Calculated properties

Formula & Symmetry & System & Theory & Remark & Result \\
\hline
ordered GaP0.75As0.25 & P3m1 & +1% biaxial strain in (11-20), no Poisson relaxation & r²SCAN & - & frequency of the lowest Γ-point optical mode (negative values denote imaginary frequencies) 59.80 cm^-1; ε∞ (isotropic average) 9.717; long-wavelength refractive index n∞ averaged over polarisation directions 3.117 \\
Pt2PdIr & P4/mmm & - & r²SCAN & - & formation enthalpy 0.03 eV/atom \\
NiGe3P4 & I-42m & - & r²SCAN & - & nearest-neighbour Ni–P distance 2.14 Å; nearest-neighbour Ge–P distance 2.35 Å \\
Bi2Ag4Mg & C2/m & - & r2SCAN+rVV10 & - & cell volume per atom 22.6 Å³/atom \\
MgZr3Co8 & R3m & - & r²SCAN & - & spectral bandwidth of optical hyperbolicity 0.00 eV; CIE 1976 a,b chroma 2; L* 80.2; color coordinate a* 2; b* 0.0; smallest principal plasma frequency ħω_p 2.65 eV \\
cesium hexabromotungstate(V) & C2/c & - & r2SCAN+U+rVV10 & - & magnitude of the spin contribution to the tungsten magnetic moment in the presence of SOC 0.74 Bohr magnetons \\
ordered InAs0.25P0.75 & Amm2 & neutral In vacancy defect (Vac_In), 4e site (0.5, 0.25, 0.24), under In-rich conditions & r2SCAN+rVV10 & ends as As on In's site beside a vacancy of As & E_form 3.59 eV \\
Cu3Pd4Sb2 & C2/m & - & r²SCAN & - & rigidity modulus 35.1 GPa; Young's modulus (Y) 97.6 GPa; Poisson's coefficient ν 0.39; ρ_calc 10.4 g/cm^3; incompressibility K 146 GPa; AU 0.89 \\
ordered Rb1.5Na0.5BeF4 & P-3m1 & conduction electrons & HSE06+SOC & - & maximum PF/τ at 300 K 3.0 ×10¹⁰ W/(m K² s); maximum PF/τ at 600 K 8.4 ×10¹⁰ W/(m K² s); maximum PF/τ at 900 K 16 ×10¹⁰ W/(m K² s) \\
LiCaSi2 & Pnma & (102) surface, ending in Ca over Ca and Li & r²SCAN & - & γ_surf 0.66 J/m^2 \\
Pt4RhBa2Sb3 & P-4m2 & - & r²SCAN & - & mean-field transition temperature TMF 424 K; Curie–Weiss temperature 422 K \\
GaZnScMg & Pmmm & - & r²SCAN & - & frequency of the lowest Γ-point optical mode (negative values denote imaginary frequencies) 76.59 cm^-1 \\
roubaultite (Cu2U3O8(CO3)2(OH)2·4H2O) & - & - & r2SCAN+U+rVV10 & - & Curie–Weiss temperature 0.67 K \\
UCoSrBaO6 & P-1 & - & r2SCAN+U & - & net magnetic moment μ 0.00 μB/atom \\
Co2V2O5(SeO3)2 & P21/m & (102) surface, ending in O over O, 3 O, O4Se, Co2V2O2 and Se, from the bulk band edges & r2SCAN+U & - & surface ionization energy 6.70 eV \\
wurtzite AlN & P63mc & C on N's site next to Zn on Al's site & PBE0 & C_N–Zn_Al(+3) has rearranged away from the named sites & association energy (positive if bound) for (C_N-Zn_Al)[3+] formed from C_N[3+] + Zn_Al[0] 3.28 eV \\
cadmium sulphate (112) & Cmcm & O-terminated, with O and O beneath & r²SCAN & - & γ_surf 0.51 J/m^2 \\
Rh2CaO6 & P-31m & - & r²SCAN & - & electron DOS effective mass 6.6 mₑ; Nc at 300 K 4.3e+20 cm⁻³; energy distance to the next-lowest conduction band with the same spin orientation 0.00 eV; hole eff. mass 2.2 mₑ; mdh* 4.7 mₑ; 300 K effective density of valence-band states NV 2.6e+20 cm⁻³ \\
K16B8O21 (001) & P1 & - & r²SCAN & may be polar & γ_surf 0.53 J/m^2 \\
R-3m Sb2Te3(0001) on P-3m1 ZrS2(0001) & - & - & r2SCAN+rVV10 with HSE06 band edges & - & valence band discontinuity ΔEv (positive if higher in Sb2Te3) 1.45 eV; conduction band discontinuity ΔEc (positive if higher in Sb2Te3) -0.00761 eV \\
sodium metaborate & R-3c & - & r²SCAN & - & first moment of the normalized sodium partial phonon density of states 179 cm^-1; first moment of the normalized boron partial phonon density of states 911 cm^-1; first moment of the normalized oxygen partial phonon density of states 509 cm^-1 \\
Mo2Ba3O9 & Cm & - & derived from HSE06, and from the study of self-trapping (r2SCAN, with the carrier's self-interaction removed), with any spin-orbit correction & - & theoretical Eg (incl. any SOC shift) − small electron polaron level depth 2.32 eV \\
SnSi2Ge2C & Pm & superlattice with 1/1 periodicity & HSE & - & theoretical VBM–CBM gap 0.00 eV \\
Pt6HfSb & P4/mmm & - & r²SCAN & - & formation enthalpy -0.64 eV/atom \\